Ca(OH)₂/ZrSSe van der Waals heterostructure by HSE06 with r2SCAN's spin-orbit shift => calculated lower sheet's gap 1.38 eV, calculated upper sheet's gap 5.13 eV
CF/CdI₂ van der Waals heterostructure by HSE06 with r2SCAN's spin-orbit shift => calculated lower sheet's gap 3.12 eV, calculated upper sheet's gap 4.91 eV
GeS/PtSSe van der Waals heterostructure by HSE06 with r2SCAN's spin-orbit shift => calculated lower sheet's gap 2.111 eV, calculated upper sheet's gap 2.380 eV
MoTeS/PtSTe van der Waals heterostructure by HSE06 with r2SCAN's spin-orbit shift => calculated lower sheet's gap 1.23 eV, calculated upper sheet's gap 1.49 eV